Computed values

- Zn6Mn5Ge3N14 (P3), double counting: following, bands: r2scan, kelvin: 600, wavelength: 5000: r²SCAN+DMFT at 600 K with no U on the anions, paramagnetic, from the conductivity under 0.5 eV plasma energy of the conductivity under 0.5 eV by DMFT 1.94 eV